According to B3LYP, neutral antisite arsenic on the phosphorus sublattice (As_P) in ordered InP0.8As0.2 [No. 82] (30-atom supercell) has a theoretical largest energy gap near the Fermi level of 1.526 eV and a theoretical E_gap (HOMO-LUMO) of 1.526 eV.
According to r2SCAN+D3(BJ), niobium at the hafnium position (Nb_Hf) (site 1 of 2) in Hf3SnS8 [No. 10] (substituted fraction x = 1/6) has a theoretical largest energy gap near the Fermi level of 0.366 eV and a theoretical E_gap (HOMO-LUMO) of 0.000 eV.